{"compound": "Ge2 V1", "space_group": "I4/mmm", "method": "HSE12s+SOC", "unit-cell volume [Å³]": 84.98, "number of formula units Z": 2, "volume per atom [Å³]": 14.16}
{"compound": "Cl8 H4 N2 S6", "space_group": "C2", "method": "r²SCAN+rVV10", "unit-cell volume [Å³]": 873.2, "number of formula units Z": 2, "volume per atom [Å³]": 21.83}
{"compound": "Bi1 F5 Pb1", "space_group": "P4/nmm", "method": "r²SCAN+rVV10", "unit-cell volume (14 atoms) [Å³]": 201.6}
{"compound": "Mo1 P4 Ta2 W1", "space_group": "Amm2", "method": "DFT (r2SCAN)", "unit-cell volume [Å³]": 241.4, "number of formula units Z": 2}
{"compound": "HfCoNiSi2", "space_group": "I-4m2", "method": "DFT (PBE)", "unit-cell volume (10 atoms) [Å³]": 135.3}
{"compound": "K1 N3", "space_group": "R-3m", "method": "DFT (r2SCAN)", "unit-cell volume (hexagonal axes) [Å³]": 244.6, "number of formula units Z": 3, "volume per atom [Å³]": 20.38}
{"compound": "antifluorite Li2Te", "method": "DFT (PBEsol)", "unit-cell volume [Å³]": 268.0, "number of formula units Z": 4}
{"compound": "Bi2 Sn1", "space_group": "R-3m", "method": "DFT (r2SCAN)", "unit-cell volume (hexagonal axes) [Å³]": 1362, "number of formula units Z": 12, "volume per atom [Å³]": 37.83}